{"formula": "benitoite-type BaTiSi3O9", "xc": "revTPSS", "cell volume [Å³]": 380.0, "number of atoms in the cell": 28, "volume per atom [Å³]": 13.57}
{"formula": "orthorhombic Cu2In3Bi", "sg": "Fmm2", "xc": "HSE06 hybrid DFT", "cell volume [Å³]": 508.4, "number of atoms in the cell": 24}
{"formula": "monoclinic Co2RhPd12", "sg": "C2/m", "xc": "GGA-PBEsol", "remark": "doubtful: it relaxed to a cell whose proportions differ from the given one's by over 8%", "cell volume (Z = 2) [Å³]": 421.8}
{"formula": "Fe4Co3", "sg": "I4/mmm", "xc": "GGA-PBEsol", "cell volume [Å³]": 154.1, "number of formula units Z": 2}
{"formula": "orthorhombic HfTa3O8", "sg": "Pmmm", "xc": "GGA-PBEsol", "cell volume (12 atoms) [Å³]": 142.7}
{"formula": "tetragonal CoNi6Sb", "sg": "P4/mmm", "xc": "r2SCAN meta-GGA", "cell volume (8 atoms) [Å³]": 93.13, "volume per atom [Å³]": 11.64}
{"formula": "tetragonal Au2AgIn", "sg": "P4/mmm", "xc": "r2SCAN+D3(BJ)", "cell volume (4 atoms) [Å³]": 73.62}
{"formula": "orthorhombic ZrTiN2Br2", "sg": "Pmm2", "xc": "PET-OMAD-S+D3(BJ) (machine-learned potential)", "cell volume [Å³]": 111.4, "number of atoms in the cell": 6}